Calculated properties

Formula	Symmetry	Method	Result
monoclinic Zr2TiNi2Pd2As4	Pm, #6	r2SCAN meta-GGA	Zr 4d electron count per atom (filled states) 3.1; zirconium 4d band centre (filled states only, Fermi level at zero) -2.98 eV; Ti 3d electron count per atom (filled states) 2.9; titanium 3d band centre (filled states only, Fermi level at zero) -2.24 eV; Ni 3d electron count per atom (filled states) 8.9; nickel 3d band centre (filled states only, Fermi level at zero) -2.15 eV
rhombohedral LaCe3Ac4N8	R-3m, #166	r2SCAN meta-GGA	N 2p electron count per atom (filled states) 3.9; nitrogen 2p band centre (filled states only, Fermi level at zero) -2.32 eV
orthorhombic Ta3Ir5	Cmmm, #65	r2SCAN meta-GGA	Ta 5d electron count per atom (filled states) 3.9; tantalum 5d band centre (filled states only, Fermi level at zero) -3.50 eV; Ir 5d electron count per atom (filled states) 7.9; iridium 5d band centre (filled states only, Fermi level at zero) -3.68 eV
monoclinic Ag2NiO2	C2/m, #12	r2SCAN meta-GGA	Ag 4d electron count per atom (filled states) 9.8; silver 4d band centre (filled states only, Fermi level at zero) -4.21 eV; Ni 3d electron count per atom (filled states) 8.1; nickel 3d band centre (filled states only, Fermi level at zero) -2.89 eV; O 2p electron count per atom (filled states) 5.0; oxygen 2p band centre (filled states only, Fermi level at zero) -4.44 eV
monoclinic Ag2BiPuSe4	P2/m, #10	r2SCAN meta-GGA	Ag 4d electron count per atom (filled states) 9.9; centroid of the occupied Ag 4d PDOS (E_VBM = 0) -3.78 eV; Bi 6s electron count per atom (filled states) 2.0; centroid of the occupied Bi 6s PDOS (E_VBM = 0) -10.82 eV; Bi 6p electron count per atom (filled states) 2.3; Pu 6d electron count per atom (filled states) 2.0
rhombohedral GeNb(PO4)3	R3c, #161	r2SCAN meta-GGA	P 3p electron count per atom (filled states) 1.0; centroid of the occupied P 3p PDOS (E_VBM = 0) -5.37 eV; O 2p electron count per atom (filled states) 5.0; centroid of the occupied O 2p PDOS (E_VBM = 0) -3.01 eV
tetragonal Ni15CuGe4	P4/mmm, #123	r2SCAN meta-GGA	Ge 4p electron count per atom (filled states) 3.1; germanium 4p band centre (filled states only, Fermi level at zero) -4.98 eV
rhombohedral Sc4P2Se	R-3m, #166	r2SCAN meta-GGA	Sc 3d electron count per atom (filled states) 1.8; scandium 3d band centre (filled states only, Fermi level at zero) -2.49 eV; P 3p electron count per atom (filled states) 4.1; phosphorus 3p band centre (filled states only, Fermi level at zero) -3.40 eV; Se 4p electron count per atom (filled states) 4.8; selenium 4p band centre (filled states only, Fermi level at zero) -4.54 eV
tetragonal BaAtF	P4/nmm, #129	r2SCAN+rVV10	Ba 5p electron count per atom (filled states) 6.0; centroid of the occupied Ba 5p PDOS (E_VBM = 0) -11.81 eV; At 6p electron count per atom (filled states) 5.7; centroid of the occupied At 6p PDOS (E_VBM = 0) -1.01 eV; F 2p electron count per atom (filled states) 5.8; centroid of the occupied F 2p PDOS (E_VBM = 0) -4.12 eV
Zr3Pd2PtIn3	P-62m	r2SCAN meta-GGA	In 5s electron count per atom (filled states) 1.1; indium 5s band centre (filled states only, Fermi level at zero) -6.38 eV; In 5p electron count per atom (filled states) 2.4; indium 5p band centre (filled states only, Fermi level at zero) -2.95 eV
LaCuO3	P4/mbm	r2SCAN meta-GGA	O 2p electron count per atom (filled states) 4.9; centroid of the occupied O 2p PDOS (E_VBM = 0) -2.85 eV
orthorhombic Ba2PtO3	Immm, #71	r2SCAN meta-GGA	Ba 5p electron count per atom (filled states) 5.9; centroid of the occupied Ba 5p PDOS (E_VBM = 0) -12.22 eV; Pt 5d electron count per atom (filled states) 8.3; centroid of the occupied Pt 5d PDOS (E_VBM = 0) -3.07 eV; O 2p electron count per atom (filled states) 5.1; centroid of the occupied O 2p PDOS (E_VBM = 0) -3.26 eV
tetragonal V4GaSn	P4/mmm, #123	r2SCAN meta-GGA	V 3d electron count per atom (filled states) 4.0; vanadium 3d band centre (filled states only, Fermi level at zero) -1.27 eV; Ga 4s electron count per atom (filled states) 1.2; gallium 4s band centre (filled states only, Fermi level at zero) -6.77 eV; Ga 4p electron count per atom (filled states) 2.5; gallium 4p band centre (filled states only, Fermi level at zero) -2.72 eV
orthorhombic Zr4CuC2	Cmcm, #63	r2SCAN meta-GGA	Zr 4d electron count per atom (filled states) 2.9; zirconium 4d band centre (filled states only, Fermi level at zero) -2.14 eV; Cu 3d electron count per atom (filled states) 9.6; copper 3d band centre (filled states only, Fermi level at zero) -3.51 eV; C 2p electron count per atom (filled states) 3.3; carbon 2p band centre (filled states only, Fermi level at zero) -2.81 eV
tetragonal Ba3FeSbO7	I4mm, #107	r2SCAN+U	Ba 5p electron count per atom (filled states) 5.9; centroid of the occupied Ba 5p PDOS (E_VBM = 0) -11.27 eV; Fe 3d electron count per atom (filled states) 5.7; centroid of the occupied Fe 3d PDOS (E_VBM = 0) -5.43 eV; Sb 5s electron count per atom (filled states) 0.7; centroid of the occupied Sb 5s PDOS (E_VBM = 0) -9.06 eV
monoclinic Pd3Pt2Ga2	C2/m, #12	r2SCAN meta-GGA	Ga 4p electron count per atom (filled states) 2.1; gallium 4p band centre (filled states only, Fermi level at zero) -4.30 eV
trigonal BiScMoO6	P-31c, #163	r2SCAN meta-GGA	Mo 4d electron count per atom (filled states) 3.3; centroid of the occupied Mo 4d PDOS (E_VBM = 0) -5.37 eV; O 2p electron count per atom (filled states) 4.9; centroid of the occupied O 2p PDOS (E_VBM = 0) -3.40 eV
tetragonal Ca2Sc2Si2O	I4/mmm, #139	r2SCAN meta-GGA	Sc 3d electron count per atom (filled states) 1.7; scandium 3d band centre (filled states only, Fermi level at zero) -3.05 eV; Si 3p electron count per atom (filled states) 3.9; silicon 3p band centre (filled states only, Fermi level at zero) -1.87 eV; O 2p electron count per atom (filled states) 5.0; oxygen 2p band centre (filled states only, Fermi level at zero) -6.10 eV
orthorhombic SrLaSn2	Pmc21, #26	r2SCAN meta-GGA	La 5d electron count per atom (filled states) 2.2; lanthanum 5d band centre (filled states only, Fermi level at zero) -1.68 eV; La 4f electron count per atom (filled states) 0.1; lanthanum 4f band centre (filled states only, Fermi level at zero) -1.39 eV; Sn 5s electron count per atom (filled states) 1.5; tin 5s band centre (filled states only, Fermi level at zero) -7.37 eV
YScNiIr	F-43m	r2SCAN meta-GGA	Y 4d electron count per atom (filled states) 2.3; yttrium 4d band centre (filled states only, Fermi level at zero) -2.82 eV; Sc 3d electron count per atom (filled states) 1.8; scandium 3d band centre (filled states only, Fermi level at zero) -2.46 eV; Ni 3d electron count per atom (filled states) 8.9; nickel 3d band centre (filled states only, Fermi level at zero) -1.76 eV
tetragonal Rh9Ir2Pd	P4/mmm, #123	r2SCAN meta-GGA	Rh 4d electron count per atom (filled states) 8.1; rhodium 4d band centre (filled states only, Fermi level at zero) -3.15 eV; Ir 5d electron count per atom (filled states) 7.8; iridium 5d band centre (filled states only, Fermi level at zero) -3.71 eV; Pd 4d electron count per atom (filled states) 9.1; palladium 4d band centre (filled states only, Fermi level at zero) -3.50 eV
Y3PdIn3Si2	P-62m	r2SCAN meta-GGA	Y 4d electron count per atom (filled states) 2.1; yttrium 4d band centre (filled states only, Fermi level at zero) -2.59 eV; Pd 4d electron count per atom (filled states) 9.3; palladium 4d band centre (filled states only, Fermi level at zero) -3.82 eV; In 5s electron count per atom (filled states) 1.0; indium 5s band centre (filled states only, Fermi level at zero) -6.62 eV
Sc4Hf3ZrN8	R-3m	r2SCAN meta-GGA	N 2p electron count per atom (filled states) 4.2; nitrogen 2p band centre (filled states only, Fermi level at zero) -4.96 eV
trigonal YZrIrO6	P-31c, #163	r2SCAN meta-GGA	O 2p electron count per atom (filled states) 4.9; centroid of the occupied O 2p PDOS (E_VBM = 0) -3.57 eV